Simulation summary

We ran a learned potential, on slabs that it relaxed and DFT didn't on NdBO3 (neodymium borate) (P21/m, No. 11) and found that its area-weighted surface energy of the Wulff shape (MLIP-relaxed slabs, no DFT relaxation) is 0.80 J m⁻², its area fraction of the dominant facet family in the Wulff shape (MLIP-relaxed slabs, no DFT relaxation) is 65 %, its flatness of the Wulff construction from slabs optimized with a machine-learned interatomic potential and not with DFT is 1.41, its elongation of the equilibrium crystal shape from slabs relaxed with a machine-learned potential rather than DFT is 1.04 and its sphericity of the equilibrium crystal shape from slabs relaxed with a machine-learning potential rather than DFT is 0.80.